First-principles data

When WTiSn2Te8 (space group C2/m, No. 12) is calculated with r2SCAN, the unit-cell volume is 769.8 Å³ and the number of formula units Z is 2. When NaLi4F5 (space group R-3m, No. 166) is calculated with r2SCAN, the unit cell volume (hexagonal axes) is 262.2 Å³, the number of formula units Z is 3 and the volume per atom is 8.740 Å³. When Co6Zn2CdSi3 (space group Cmmm) is calculated with PBEsol (remark: doubtful: it relaxed to a cell whose proportions differ from the given one's by over 8%), the unit-cell volume (Z = 2) is 271.6 Å³ and the volume per atom is 11.32 Å³. When Al3P2As (space group I-4m2, No. 119) is calculated with SCAN, the cell volume (Z = 2) is 254.7 Å³ and the volume per atom is 21.22 Å³. When CsMgAuSe2 (space group Cmme, No. 67) is calculated with r2SCAN, the volume of the conventional unit cell (20 atoms) is 604.6 Å³. When VNCl (space group Cmmm, No. 65) is calculated with PBE, the cell volume (Z = 4) is 166.1 Å³. When Os4Cd3Si3 (space group C2/m) is calculated with PET-MAD-S 1.6 (machine-learned potential), the volume of the conventional unit cell (20 atoms) is 299.7 Å³. When Sc2CoPt3Ag2 (space group Fmmm, No. 69) is calculated with PET-OMat-S (machine-learned potential), the unit cell volume is 516.5 Å³ and the number of formula units Z is 4.